We ran HSE06 on In2SeCl4 (I4/mmm) and found that its volume of the unit cell (Z = 2) is 456.3 Å³ and its volume per atom is 32.59 Å³.

We ran vdW-DF2 on type-II clathrate Na3Si17 and found that its cell volume V (Z = 8) is 3400 Å³ and its volume per atom is 21.25 Å³.

When Ca4CdSn2 (R-3m) is calculated with PET-MAD-S 1.6 (machine-learned potential), the unit cell volume (hexagonal axes, Z = 3) is 655.3 Å³.

When Si3Ge7 (R3m) is calculated with PET-OMAD-S (machine-learned potential), the unit cell volume (hexagonal axes) is 654.4 Å³ and the number of atoms in the cell is 30.

We ran PBEsol on TaVSe5 (I4mm) and found that its unit cell volume is 506.7 Å³ and its number of atoms in the cell is 14.

We ran PBEsol on GePbCSn (R3m) and found that its volume of the unit cell (hexagonal axes) is 265.3 Å³, its number of formula units Z is 3 and its volume per atom is 22.10 Å³.

When GaCrS2 (R-3m) is calculated with PBE, the cell volume V (hexagonal axes) is 221.0 Å³ and the number of atoms in the cell is 12.

We ran r2SCAN+rVV10 on Zn2Ti3O8 (P6_3mc) and found that its unit cell volume (26 atoms) is 280.3 Å³.